Compound & Space group & Case & observed & Functional & Remark & Result \\
\hline
ordered SrZn2In0.5Al1.5 & P-4m2, no. 115 & - & - & r2SCAN & - & interband ε2 (0.5 eV) 32; interband ε2 (0.75 eV) 23; interband ε2 (1 eV) 13; interband ε2 (1.25 eV) 14; interband ε2 (1.5 eV) 17; interband ε2 (2 eV) 21 \\
ordered Zn0.5Cd0.5At2 & P2221, no. 17 & - & - & HSE06 & - & volume 46.4 Å³ per atom \\
lead titanate (PbTiO3) & R3m, no. 160 & - & PbTiO3 (P4mm): electronic permittivity = 6.25 & r2SCANh & - & electronic permittivity 6.21; lowest optical vibration at Γ 56 cm⁻¹; highest vibration at Γ, with the longitudinal shift 727 cm⁻¹ \\
TiTe2 & P63mc & - & - & HSE06+D3(BJ) & - & lowest optical phonon at the zone centre (negative if imaginary) 32.19 cm⁻¹ \\
LiPtAl2 & Fm-3m & (111) surface & - & PBEsol & - & surface energy 1.33 J/m² \\
PtBaAs2 & Cm, no. 8 & - & - & r2SCAN+rVV10 & - & interband ε2 (0.5 eV) 0.00; interband ε2 (0.75 eV) 0.05; interband ε2 (1 eV) 7.6; interband ε2 (1.25 eV) 13; interband ε2 (1.5 eV) 18; interband ε2 (2 eV) 16 \\
CdNa2Br2Cl2 & Cmmm, no. 65 & - & - & r2SCAN+rVV10 & - & electron density of states mass 0.38 m_e; effective density of conduction states at 300 K 6e+18 per cm³; distance to the next conduction band 2.36 eV; hole mass 1.2 m_e; hole density of states mass 4.0 m_e; effective density of valence states at 300 K 2e+20 per cm³ \\
uranium monosilicide (USi) & Pnma, no. 62 & (010) surface plane, 7.0-Å-thick slab & - & LDA & doubtful & work function 4.16 eV \\
Ca2BiZnO5 & Cmc21 & - & - & r2SCAN & - & mean on site force constant (Ca) 119 N/m; mean on site force constant (Bi) 261 N/m; mean on site force constant (Zn) 165 N/m; mean on site force constant (O) 125 N/m \\
RuTa2B2 & P4/mbm, no. 127 & - & - & r2SCAN & - & interband ε2 (0.5 eV) 50; interband ε2 (0.75 eV) 48; interband ε2 (1 eV) 41; interband ε2 (1.25 eV) 29; interband ε2 (1.5 eV) 32; interband ε2 (2 eV) 21 \\
amorphous Si64N36 (2.281 g/cm3) & - & - & - & r2SCAN+rVV10 & a learned potential made the glass; this method failed its lab check; its conductivities tend to be low & Allen-Feldman thermal conductivity at 300 K 0.776 W/(m K); thermal diffusivity at 300 K 0.470 mm²/s \\
RuRhSrO6 & P312, no. 149 & 99Ru Mössbauer spectrum & - & r2SCAN & - & isomer shift against Ru metal (Ru) 0.20 mm/s; quadrupole coupling (Ru) 0.07 mm/s; field gradient Vzz (Ru) 0.96 ×10²¹ V/m²; field gradient's asymmetry (Ru) 0.00 \\